Sr2CuNiN2 (Pmmm) / DFT (r2SCAN) / plasma frequency 3.02 eV / rms Fermi velocity 4.86 ×10⁵ m/s / resistivity times mean free path 26.6 ×10⁻¹⁶ Ω m² / lowest plasma frequency 0.90 eV / highest plasma frequency 5.05 eV / resistivity times mean free path along best axis 9.52 ×10⁻¹⁶ Ω m²
rock-salt manganese mononitride / DFT (r2SCAN) / plasma frequency 6.20 eV / rms Fermi velocity 6.64 ×10⁵ m/s / resistivity times mean free path 8.79 ×10⁻¹⁶ Ω m²
MgMn3Fe3P4 (P-6m2) / DFT (r2SCAN) / plasma frequency 2.09 eV / rms Fermi velocity 2.62 ×10⁵ m/s / resistivity times mean free path 34.9 ×10⁻¹⁶ Ω m² / lowest plasma frequency 1.89 eV / highest plasma frequency 2.45 eV / resistivity times mean free path along best axis 25.4 ×10⁻¹⁶ Ω m²
Cu3AsTe4 (Pmn21) / r2SCAN+rVV10 / plasma frequency 1.88 eV / rms Fermi velocity 3.00 ×10⁵ m/s / resistivity times mean free path 43.3 ×10⁻¹⁶ Ω m² / lowest plasma frequency 1.51 eV / highest plasma frequency 2.06 eV / resistivity times mean free path along best axis 35.2 ×10⁻¹⁶ Ω m²
Mg2Au4ZnGe (R-3m) / DFT (r2SCAN) / plasma frequency 6.36 eV / rms Fermi velocity 9.77 ×10⁵ m/s / resistivity times mean free path 12.6 ×10⁻¹⁶ Ω m² / lowest plasma frequency 5.88 eV / highest plasma frequency 6.58 eV / resistivity times mean free path along best axis 11.9 ×10⁻¹⁶ Ω m²
LaRhTe (P3m1) / DFT (r2SCAN) / plasma frequency 2.03 eV / rms Fermi velocity 3.65 ×10⁵ m/s / resistivity times mean free path 51.7 ×10⁻¹⁶ Ω m² / lowest plasma frequency 1.79 eV / highest plasma frequency 2.14 eV / resistivity times mean free path along best axis 45.1 ×10⁻¹⁶ Ω m²
Pd5HgAs (P4/mmm) / DFT (r2SCAN) / plasma frequency 4.92 eV / rms Fermi velocity 6.54 ×10⁵ m/s / resistivity times mean free path 14.4 ×10⁻¹⁶ Ω m² / lowest plasma frequency 4.83 eV / highest plasma frequency 5.10 eV / resistivity times mean free path along best axis 12.4 ×10⁻¹⁶ Ω m²
TaNbGe2As2 (P4mm) / DFT (r2SCAN) / plasma frequency 2.46 eV / rms Fermi velocity 3.59 ×10⁵ m/s / resistivity times mean free path 32.8 ×10⁻¹⁶ Ω m² / lowest plasma frequency 2.21 eV / highest plasma frequency 2.57 eV / resistivity times mean free path along best axis 28.9 ×10⁻¹⁶ Ω m²
La2Mg5Ag3 (Cmc21) / DFT (r2SCAN) / plasma frequency 2.39 eV / rms Fermi velocity 2.81 ×10⁵ m/s / resistivity times mean free path 27.4 ×10⁻¹⁶ Ω m² / lowest plasma frequency 1.76 eV / highest plasma frequency 3.16 eV / resistivity times mean free path along best axis 17.0 ×10⁻¹⁶ Ω m²
ErZnTl (P63/mmc) / DFT (r2SCAN) / plasma frequency 3.83 eV / rms Fermi velocity 5.03 ×10⁵ m/s / resistivity times mean free path 19.9 ×10⁻¹⁶ Ω m² / lowest plasma frequency 2.69 eV / highest plasma frequency 4.29 eV / resistivity times mean free path along best axis 16.8 ×10⁻¹⁶ Ω m²
ordered Mg1.5Zn1.5Pd (Cmcm) / DFT (r2SCAN) / plasma frequency 6.27 eV / rms Fermi velocity 8.46 ×10⁵ m/s / resistivity times mean free path 11.5 ×10⁻¹⁶ Ω m² / lowest plasma frequency 5.56 eV / highest plasma frequency 7.29 eV / resistivity times mean free path along best axis 10.2 ×10⁻¹⁶ Ω m²
Ti2MoGe (P4/mmm) / DFT (r2SCAN) / plasma frequency 3.55 eV / rms Fermi velocity 3.95 ×10⁵ m/s / resistivity times mean free path 17.0 ×10⁻¹⁶ Ω m² / lowest plasma frequency 3.39 eV / highest plasma frequency 3.84 eV / resistivity times mean free path along best axis 15.4 ×10⁻¹⁶ Ω m²
Nb6GaSb (Pm-3) / DFT (r2SCAN) / plasma frequency 3.44 eV / rms Fermi velocity 2.63 ×10⁵ m/s / resistivity times mean free path 12.0 ×10⁻¹⁶ Ω m² / spin polarisation of current -16 %
MgCo2Ge2 (I4/mmm) / DFT (r2SCAN) / plasma frequency 4.32 eV / rms Fermi velocity 5.31 ×10⁵ m/s / resistivity times mean free path 14.2 ×10⁻¹⁶ Ω m² / lowest plasma frequency 3.85 eV / highest plasma frequency 5.13 eV / resistivity times mean free path along best axis 10.5 ×10⁻¹⁶ Ω m²
HfTi2Au6 (C2/m) / DFT (r2SCAN) / plasma frequency 2.08 eV / rms Fermi velocity 2.14 ×10⁵ m/s / resistivity times mean free path 26.7 ×10⁻¹⁶ Ω m² / lowest plasma frequency 1.93 eV / highest plasma frequency 2.19 eV / resistivity times mean free path along best axis 25.0 ×10⁻¹⁶ Ω m²
Pt4Cu (R-3m) / DFT (r2SCAN) / plasma frequency 7.27 eV / rms Fermi velocity 4.91 ×10⁵ m/s / resistivity times mean free path 5.45 ×10⁻¹⁶ Ω m² / lowest plasma frequency 5.69 eV / highest plasma frequency 7.95 eV / resistivity times mean free path along best axis 4.52 ×10⁻¹⁶ Ω m²
Hf2Co3Pt3 (Pmmm) / DFT (r2SCAN) / plasma frequency 3.46 eV / rms Fermi velocity 4.86 ×10⁵ m/s / resistivity times mean free path 23.0 ×10⁻¹⁶ Ω m² / lowest plasma frequency 2.63 eV / highest plasma frequency 4.02 eV / resistivity times mean free path along best axis 16.3 ×10⁻¹⁶ Ω m²
Ca3Au3Sn (C2/m) / DFT (r2SCAN) / plasma frequency 3.24 eV / rms Fermi velocity 4.78 ×10⁵ m/s / resistivity times mean free path 24.5 ×10⁻¹⁶ Ω m² / lowest plasma frequency 2.02 eV / highest plasma frequency 3.83 eV / resistivity times mean free path along best axis 16.5 ×10⁻¹⁶ Ω m²
GdCoGa5 (P4/mmm) / DFT (r2SCAN) / plasma frequency 4.08 eV / rms Fermi velocity 6.46 ×10⁵ m/s / resistivity times mean free path 20.1 ×10⁻¹⁶ Ω m² / lowest plasma frequency 3.36 eV / highest plasma frequency 4.39 eV / resistivity times mean free path along best axis 17.5 ×10⁻¹⁶ Ω m²
Y2AuTe (Cmcm) / r2SCAN+rVV10 / plasma frequency 2.77 eV / rms Fermi velocity 3.95 ×10⁵ m/s / resistivity times mean free path 27.3 ×10⁻¹⁶ Ω m² / lowest plasma frequency 1.33 eV / highest plasma frequency 4.03 eV / resistivity times mean free path along best axis 13.4 ×10⁻¹⁶ Ω m²
V2Al5 (P4/mbm) / DFT (r2SCAN) / plasma frequency 1.73 eV / rms Fermi velocity 2.42 ×10⁵ m/s / resistivity times mean free path 44.2 ×10⁻¹⁶ Ω m² / lowest plasma frequency 1.26 eV / highest plasma frequency 1.92 eV / resistivity times mean free path along best axis 37.7 ×10⁻¹⁶ Ω m²
CaPd3Sn2 (Pnma) / DFT (r2SCAN) / plasma frequency 3.74 eV / rms Fermi velocity 5.05 ×10⁵ m/s / resistivity times mean free path 19.2 ×10⁻¹⁶ Ω m² / lowest plasma frequency 2.50 eV / highest plasma frequency 5.06 eV / resistivity times mean free path along best axis 11.4 ×10⁻¹⁶ Ω m²
Sc3PtIn2 (Cmmm) / DFT (r2SCAN) / plasma frequency 2.86 eV / rms Fermi velocity 3.17 ×10⁵ m/s / resistivity times mean free path 20.9 ×10⁻¹⁶ Ω m² / lowest plasma frequency 2.42 eV / highest plasma frequency 3.24 eV / resistivity times mean free path along best axis 18.3 ×10⁻¹⁶ Ω m²
Ag6Au2Al (C2/m) / DFT (r2SCAN) / plasma frequency 6.85 eV / rms Fermi velocity 11.0 ×10⁵ m/s / resistivity times mean free path 12.2 ×10⁻¹⁶ Ω m² / lowest plasma frequency 6.62 eV / highest plasma frequency 6.97 eV / resistivity times mean free path along best axis 10.9 ×10⁻¹⁶ Ω m²
Cr3P (Pm-3n) / DFT (r2SCAN) / plasma frequency 5.48 eV / rms Fermi velocity 4.40 ×10⁵ m/s / resistivity times mean free path 7.27 ×10⁻¹⁶ Ω m²
SrPtGa2 (Cmcm) / DFT (r2SCAN) / plasma frequency 4.54 eV / rms Fermi velocity 6.04 ×10⁵ m/s / resistivity times mean free path 14.8 ×10⁻¹⁶ Ω m² / lowest plasma frequency 3.02 eV / highest plasma frequency 5.15 eV / resistivity times mean free path along best axis 11.3 ×10⁻¹⁶ Ω m²
BaFe2AsP (I4mm) / DFT (r2SCAN) / plasma frequency 1.05 eV / rms Fermi velocity 2.87 ×10⁵ m/s / resistivity times mean free path 133 ×10⁻¹⁶ Ω m² / lowest plasma frequency 1.04 eV / highest plasma frequency 1.07 eV / resistivity times mean free path along best axis 124 ×10⁻¹⁶ Ω m²
Y2Cr4Al3C3 (C2/c) / DFT (r2SCAN) / plasma frequency 1.35 eV / rms Fermi velocity 1.56 ×10⁵ m/s / resistivity times mean free path 48.9 ×10⁻¹⁶ Ω m² / lowest plasma frequency 1.18 eV / highest plasma frequency 1.45 eV / resistivity times mean free path along best axis 43.1 ×10⁻¹⁶ Ω m²
Sc2Pt4GaGe (Amm2) / DFT (r2SCAN) / plasma frequency 3.42 eV / rms Fermi velocity 5.07 ×10⁵ m/s / resistivity times mean free path 23.1 ×10⁻¹⁶ Ω m² / lowest plasma frequency 2.38 eV / highest plasma frequency 4.64 eV / resistivity times mean free path along best axis 13.0 ×10⁻¹⁶ Ω m²
GdPtSn (P-62m) / DFT (r2SCAN) / plasma frequency 2.57 eV / rms Fermi velocity 4.36 ×10⁵ m/s / resistivity times mean free path 34.6 ×10⁻¹⁶ Ω m² / lowest plasma frequency 1.97 eV / highest plasma frequency 3.47 eV / resistivity times mean free path along best axis 18.7 ×10⁻¹⁶ Ω m²
SrRh4As12 (Im-3) / DFT (r2SCAN) / plasma frequency 2.12 eV / rms Fermi velocity 2.48 ×10⁵ m/s / resistivity times mean free path 29.0 ×10⁻¹⁶ Ω m²
NbNiAuAl (P4mm) / DFT (r2SCAN) / plasma frequency 6.27 eV / rms Fermi velocity 5.43 ×10⁵ m/s / resistivity times mean free path 7.56 ×10⁻¹⁶ Ω m² / lowest plasma frequency 4.50 eV / highest plasma frequency 6.99 eV / resistivity times mean free path along best axis 6.21 ×10⁻¹⁶ Ω m²